Within r2SCAN, Ni6ZnP (R-3m) is found to have a unscreened plasma energy of free electrons of 3.97 eV, a least unscreened plasma energy over polarisations of 3.87 eV, a lowest plasmon of 16.69 eV, a plasmonic quality −ε1/ε2 at 633 nm of 0.10, a sunlight absorbed by an opaque piece of 40 % and a daylight through a 10 nm film of 26 %.

Within r2SCAN + SOC, BaNpO4(OH)·H2O (P-1) (remark: The undoped crystal's own electrons and holes change the coefficient by 10 μV/K or more up to 10¹⁸ per cm³ at 900 K, and the second set's often at heavier doping and lower temperature too. Those values hang on the gap, and on giving electrons and holes the same relaxation time. r2SCAN usually makes a gap too narrow. HSE06 gives these bands a gap of 3.18 eV; The holes are so heavy that they may hop rather than move in bands, which the calculation assumes) is found to have a undoped conductivity over relaxation time (900 K) of 0.0012 ×10¹⁸ per Ω m s.

MgTiO(BO3) (P21/c) was studied in HSE06, where its sizes of the largest moments within atomic spheres (Ti) equals 0.69 μB.

Sc3RhGa2AlGe2 (Amm2) was studied in r2SCAN, where its elastic constant (C44) equals 68.1 GPa, its elastic constant (C55) equals 93.4 GPa and its elastic constant (C66) equals 94.5 GPa.

Electrons in Ag2VO2(AsO4) (P-1) was studied in HSE06 + SOC, where its Seebeck coefficient at 300 K (doping 1e+18 per cm³) equals -701 μV/K, its Seebeck coefficient at 300 K (doping 1e+19 per cm³) equals -503 μV/K, its Seebeck coefficient at 300 K (doping 1e+20 per cm³) equals -305 μV/K and its Seebeck coefficient at 300 K (doping 1e+21 per cm³) equals -110 μV/K.

Within r2SCAN + SOC, electrons in Rb2AgVS4 (Fddd) (remark: The undoped crystal's own electrons and holes change the coefficient by 10 μV/K or more up to 10¹⁸ per cm³ at 900 K, and the second set's often at heavier doping and lower temperature too. Those values hang on the gap, and on giving electrons and holes the same relaxation time. r2SCAN usually makes a gap too narrow; The electrons are so heavy that they may hop rather than move in bands, which the calculation assumes) is found to have a Seebeck coefficient at 300 K (doping 1e+18 per cm³) of -701 μV/K, a Seebeck coefficient at 300 K (doping 1e+19 per cm³) of -503 μV/K, a Seebeck coefficient at 300 K (doping 1e+20 per cm³) of -308 μV/K and a Seebeck coefficient at 300 K (doping 1e+21 per cm³) of -139 μV/K.

Within r2SCAN+rVV10, C5H4BrClCuN (P21/c) is found to have a mean electron effective mass of 10.00 electron masses.

Zr4Ir (I4/m) (compare: mixture) was studied in RPBE, where its band gap in RPBE equals 0.00 eV.

The (010) surface of GaVI3 (Cmcm) (against: Si) was studied in r2SCAN+rVV10, where its surface semilocal ionisation energy equals 4.72 eV and its surface semilocal electron affinity equals 3.26 eV.

Within r2SCAN+rVV10, P63/mmc Re(10-10) on Pbcn MgTe2O5(010) is found to have a shortest distance across of 1.78 Å and an interface dipole of -0.451 eV.

Within r2SCAN, Y4Ir3Ge (Pmm2) is found to have a nearest neighbours (Ir–Ge) of 2.57 Å, a nearest neighbours (Ir–Ir) of 2.68 Å and a nearest neighbours (Y–Ir) of 2.88 Å.

ScTi3V4W4B8C4 (Pmm2) was studied in r2SCAN, where its volume equals 10 Å³ per atom.

Zn2In2Se5 (I-4) was studied in r2SCAN+rVV10, where its formation energy equals -0.8 eV per atom.

Within r2SCAN, Zr2NbIr (P4/mmm) is found to have an interband ε2 (0.5 eV) of 88, an interband ε2 (0.75 eV) of 61, an interband ε2 (1 eV) of 43, an interband ε2 (1.25 eV) of 36, an interband ε2 (1.5 eV) of 32 and an interband ε2 (2 eV) of 24.

MgAg(111)/SiB3(110) was studied in r2SCAN+rVV10 (remark: this method failed a lab check: work of separation), where its work of separation equals 2.21 J/m².

Within r2SCAN, the (012) surface of CaNb2O6 (P21/c) is found to have a surface energy of 0.8 J/m².

Within HSE06, CrSb2O2Se3 (I4/mmm) is found to have a calculated band gap of 0.0 eV.

wolframite-type scandium orthoniobate was studied in r2SCANh, of the electrons alone, at long wavelengths, where its birefringence equals 0.119 and its refractive index equals 2.169.

The (131) surface of ZrTi2Ge (Cmcm) was studied in r2SCAN, where its work function equals 4.3 eV.

Sr3TeS2 (P-3m1) (at a temperature of 600 K) was studied in r2SCAN+rVV10, where its frequency below which heat is carried (50%) equals 54 cm-1 and its frequency below which heat is carried (90%) equals 116 cm-1.

Ir2NbAl (P4/mmm) was studied in r2SCAN, where its electron phonon coupling lambda equals 0.55, its three lowest branches share of lambda equals 61 %, its superconducting temperature equals 1.6 K, its superconducting temperature anisotropic equals 3.7 K, its superconducting temperature by McMillan's formula equals 1.8 K and its superconducting temperature by Allen and Dynes formula equals 1.8 K.

Within HSE06 + SOC, holes in Cd2ZnSe3 (Imm2) is found to have a Seebeck coefficient at 600 K (doping 1e+18 per cm³) of 597 μV/K, a Seebeck coefficient at 600 K (doping 1e+19 per cm³) of 401 μV/K, a Seebeck coefficient at 600 K (doping 1e+20 per cm³) of 217 μV/K and a Seebeck coefficient at 600 K (doping 1e+21 per cm³) of 88 μV/K.

C12H8MnN2O4 (C2/c) was studied in r2SCAN+rVV10, where its mean on site force constant (N) equals 615 N/m, its mean on site force constant (H) equals 234 N/m, its mean on site force constant (Mn) equals 120 N/m, its mean on site force constant (C) equals 811 N/m and its mean on site force constant (O) equals 408 N/m.

Within r2SCAN, CoPt2 (I4/mmm) is found to have an electrons per atom (filled shells, Co 3d) of 7.6, a band centre from the Fermi level (filled shells, Co 3d) of -2.89 eV, an electrons per atom (filled shells, Pt 5d) of 9.0 and a band centre from the Fermi level (filled shells, Pt 5d) of -3.51 eV.